Calculations on barium disilicide in P-3m1 (on the lattice of CaSi2) with DFT (PBEsol) yield a density of states within about 0.2 eV of the Fermi level of 0.352 states/eV per atom and a mean Fermi velocity of 5.990 10⁵ m/s.